We ran r2SCAN+rVV10 with HSE06 band edges on BaTiF$_6$ (11-20) deposited on SrNiF$_6$ (10-10) and found that its ΔE$_v$ (BaTiF$_6$ relative to SrNiF$_6$) is 0.0578 eV and its ΔE$_c$ (BaTiF$_6$ relative to SrNiF$_6$) is 2.86 eV. When Ti$_2$Ni$_3$Ir$_3$ in Pmmm is calculated with DFT (r2SCAN) (remark: metallic, and in good metals electrons carry most of the heat), the bulk/shear modulus ratio is 1.88, the speed of longitudinal sound waves is 5.68 km/s, the shear sound velocity is 3.16 km/s, the v$_m$ is 3.52 km/s, the T$_{Debye}$ is 447 K and the κ$_{ph}$,min is 1.2 W m⁻¹ K⁻¹. When Cs2Pt(CN)4Br2 in C2/c is calculated with DFT (r2SCAN), the per-atom electron population of the occupied N(2p) states is 3.6, the centroid of the occupied N 2p PDOS (E$_{VBM}$ = 0) is -2.01 eV, the per-atom electron population of the occupied Br(4p) states is 5.3 and the centroid of the occupied Br 4p PDOS (E$_{VBM}$ = 0) is -0.91 eV. When ScPd$_8$Cu$_2$ in C2/m is calculated with DFT (r2SCAN), the real relative permittivity (n² − k²) at 633 nm is -7.9 and the imaginary dielectric function ε$_2$(633 nm) is 25. When TaNi3Al2 in P4/mmm is calculated with DFT (PBEsol), the V/N is 12 Å³ per atom. We ran DFT (r2SCAN) on Fe$_6$Be$_2$N in Fm-3m and found that its misfit strain for the best simple symmetry-preserving match to hexagonal BN(0001) is 2.3 %. We ran DFT (r2SCAN) on Zn$_6$Ga$_2$Al in C2/m and found that its V$_{zz}$ at the Ga nucleus is 5.37 ×10²¹ V/m², its electric field gradient asymmetry η at the gallium nucleus is 0.94, its absolute value of the nuclear quadrupole coupling constant of gallium is 22.2 MHz, its highest zero-field quadrupole resonance frequency of the Ga nuclei is 12.6 MHz, its V$_{zz}$ at the Al nucleus is -1.50 ×10²¹ V/m² and its electric field gradient asymmetry η at the aluminum nucleus is 0.25. When Hf$_2$Bi in I4/mmm is calculated with DFT (r2SCAN), the V/N is 24 Å³ per atom. We ran DFT (r2SCAN) on Ba$_3$Bi$_2$ScO$_9$ in P-3m1 and found that its ρλ along the worst axis is 160 ×10⁻¹⁶ Ω m². When V$_2$PtN in Cmcm is calculated with DFT (r2SCAN), the ⟨q$_{Bader}$⟩(V) is 1.36 e, the ⟨q$_{Bader}$⟩(Pt) is -1.02 e and the ⟨q$_{Bader}$⟩(N) is -1.71 e. When Pd5AuIn4 in P4/mmm is calculated with DFT (r2SCAN), the incompressibility is 140 GPa. We ran DFT (r2SCAN) on VCr2C in Cmcm and found that its stiffness matrix element C$_{44}$ is 149 GPa, its stiffness matrix element C$_{55}$ is 203 GPa and its stiffness matrix element C$_{66}$ is 178 GPa. When Ti$_2$NbRh$_2$Al$_5$ in P4/mbm is calculated with DFT (r2SCAN), the ε$_2$^inter(0.5 eV) is 54, the ε$_2$^inter(0.75 eV) is 54, the ε$_2$^inter(1 eV) is 37, the ε$_2$^inter(1.25 eV) is 36, the ε$_2$^inter(1.5 eV) is 29 and the ε$_2$^inter(2 eV) is 25. We ran MS2 on neutral Li$_\text{i}$ in LiSnS$_2$ in R-3m (28-atom cell, chemical potentials of the pure elements) (remark: doubtful: it includes the strain energy of another functional's geometry) and found that its formation energy is -1.5 eV. We ran DFT (r2SCAN) on Y3MnNi8 in R3m and found that its per-atom electron population of the occupied Y(4d) states is 2.4, its yttrium 4d band centre (filled states only, Fermi level at zero) is -2.63 eV, its per-atom electron population of the occupied Mn(3d) states is 5.5, its manganese 3d band centre (filled states only, Fermi level at zero) is -3.38 eV, its per-atom electron population of the occupied Ni(3d) states is 8.9 and its nickel 3d band centre (filled states only, Fermi level at zero) is -1.90 eV. When GdYF6 in P-6 is calculated with DFT (r2SCAN), the per-atom electron population of the occupied F(2p) states is 5.6 and the centroid of the occupied F 2p PDOS (E$_{VBM}$ = 0) is -1.52 eV. We ran DFT (r2SCAN) on NaAm(CO$_3$)$_2$ in Pmc2$_1$ and found that its maximum spin moment within an atomic sphere is 5.60 Bohr magnetons and its stabilization energy of the best altermagnetic state over the best competing magnetic state is -0.7 meV per magnetic atom. When Al on Si's site next to a vacancy of O in HfSiO4 in I41/amd is calculated with PBE0, the association energy (positive = bound) for (Al$_\text{Si}$–V$_\text{O}$)$^{2+}$ from Al$_\text{Si}^{0}$ + V$_\text{O}^{2+}$ is 1.09 eV, the association energy (positive = bound) for (Al$_\text{Si}$–V$_\text{O}$)$^{+}$ from Al$_\text{Si}^{-}$ + V$_\text{O}^{2+}$ is 1.19 eV, the association energy (positive = bound) for (Al$_\text{Si}$–V$_\text{O}$)$^{0}$ from Al$_\text{Si}^{-}$ + V$_\text{O}^{+}$ is 0.89 eV, the association energy (positive = bound) for (Al$_\text{Si}$–V$_\text{O}$)$^{-}$ from Al$_\text{Si}^{-}$ + V$_\text{O}^{0}$ is -0.23 eV, the association energy (positive = bound) for (Al$_\text{Si}$–V$_\text{O}$)$^{2-}$ from Al$_\text{Si}^{-}$ + V$_\text{O}^{-}$ is -0.70 eV and the association energy (positive = bound) for (Al$_\text{Si}$–V$_\text{O}$)$^{3-}$ from Al$_\text{Si}^{-}$ + V$_\text{O}^{2-}$ is -1.37 eV. When CaY$_2$Te$_4$ in P2/m is calculated with r2SCAN+rVV10 shifted to the HSE06 gap, the calculated excess of the optical onset over the energy gap is 1.24 eV, the direct absorption onset at α = 10 μm⁻¹ is 2.61 eV, the absorption coefficient at 589 nm from direct transitions is 0.087 per μm and the ideal solar cell efficiency for a 0.5 μm thick absorber with direct absorption only is 6.7 %. When Ga$_5$Al$_3$TeSe$_7$ in P3m1 (under biaxial strain of -2.25% in the (0001) plane, other dimensions fixed) is calculated with HLE16, the calculated band gap is 1.2 eV. We ran DFT (r2SCAN) on TaNiPt in Ama2 and found that its ε$_2$^inter(3 eV) is 30 and its ε$_2$^inter(5 eV) is 13. We ran DFT (r2SCAN) on La4RuAg in C2/c and found that its g(E$_F$) is 1.04 per eV per atom. We ran DFT (r2SCAN) on Sc$_6$TeSe$_2$S$_3$ in C2/m (remark: metallic, and in good metals electrons carry most of the heat) and found that its bulk/shear modulus ratio is 1.85, its speed of longitudinal sound waves is 5.87 km/s, its shear sound velocity is 3.29 km/s, its v$_m$ is 3.67 km/s, its T$_{Debye}$ is 403 K and its κ$_{ph}$,min is 0.95 W m⁻¹ K⁻¹. When WRu$_6$Si$_5$ in Cmmm is calculated with DFT (r2SCAN), the ρ$_{calc}$ is 9.969 g/cm^3, the average nearest-neighbor distance is 2.530 Å, the lattice parameter a is 4.129 Å, the lattice parameter b is 12.42 Å, the unit cell dimension c is 6.044 Å and the average Si-site bond length (8 nearest neighbors) is 2.552 Å. We ran HSE06 + spin-orbit coupling on the Ga$_{0.75}$In$_{0.25}$Sb/AlSb interface (substrate: GaSb(001)) and found that its ΔE$_c$ (AlSb relative to Ga0.75In0.25Sb) is 0.540 eV, its ΔE$_v$ (Ga0.75In0.25Sb relative to AlSb) is 0.516 eV, its calculated band gap E$_g$ of Ga0.75In0.25Sb is 0.400 eV and its calculated band gap E$_g$ of AlSb is 1.46 eV. We ran DFT (r2SCAN) on tetragonal K3MnH5 in I4/mcm, No. 140 and found that its V$_{zz}$ at the Mn nucleus is -2.21 ×10²¹ V/m², its electric field gradient asymmetry η at the manganese nucleus is 0.00, its absolute value of the nuclear quadrupole coupling constant of manganese is 17.6 MHz and its highest zero-field quadrupole resonance frequency of the Mn nuclei is 5.28 MHz. When Cs$_2$TlCl$_3$ in Immm (-0.75% biaxial strain parallel to (001)) is calculated with hybrid DFT (HSE06), the calculated band gap is 5.0 eV. We ran r2SCAN with HSE06 band edges on Cl$_\text{O}$ in Mg$_6$ZrO$_8$ in Fm-3m (24e (0.24, 0, 0)) (remark: further charges may be stable; The perfect crystal gains by a distortion that a defect or a carrier set off in another calculation, so it is probably unstable at 0 K, and these numbers are for the undistorted form) and found that its ZPL position for hole capture by a center of charge 0 is 4.54 eV, its Franck–Condon shift for hole capture at charge 0 is 1.19 eV, its average vibrational quantum for hole capture by a center of charge 0 is 70 meV, its Huang–Rhys factor S (lower bound, hole capture, q = 0) is 17.1, its classical barrier for nonradiative hole capture in charge state 0 is 2.35 eV and its E$_{em}$ (radiative h⁺ capture, initial charge 0) is 3.35 eV. When Ge$_2$Pb$_3$ZnO$_6$ in P4mm is calculated with TASK, the harmonic mean of the directional hole effective masses is 0.904 m_0. When KNa$_3$Ga$_4$Te$_8$ in P2$_1$ is calculated with r2SCAN+rVV10, the magnetization M is 0.0 Bohr magnetons per atom. When amorphous Zn58Sn30Ga12 oxide is calculated with r2SCAN+rVV10 (remark: a learned potential made the glass; this method failed its lab check; its conductivities tend to be low), the Allen–Feldman thermal conductivity κ$_{AF}$ at T = 100 K is 0.456 W m⁻¹ K⁻¹, the Allen–Feldman thermal conductivity κ$_{AF}$ at T = 150 K is 0.595 W m⁻¹ K⁻¹, the Allen–Feldman thermal conductivity κ$_{AF}$ at T = 200 K is 0.688 W m⁻¹ K⁻¹, the Allen–Feldman thermal conductivity κ$_{AF}$ at T = 250 K is 0.752 W m⁻¹ K⁻¹, the Allen–Feldman thermal conductivity κ$_{AF}$ at T = 400 K is 0.849 W m⁻¹ K⁻¹ and the Allen–Feldman thermal conductivity κ$_{AF}$ at T = 500 K is 0.878 W m⁻¹ K⁻¹. We ran DFT (r2SCAN) on ZnGa$_4$Al$_4$ in I4/mmm and found that its per-atom electron population of the occupied Al(3p) states is 2.0 and its aluminum 3p band centre (filled states only, Fermi level at zero) is -4.82 eV.